* tetragonal barium aluminosilicate (BaAl2Si2O8) (P4222): GGA-PBEsol shear modulus 20 GPa, Young's modulus 51 GPa [experiment: BaAl2Si2O8 (celsian, C2/c): Young's modulus = 100 GPa (ceramic)]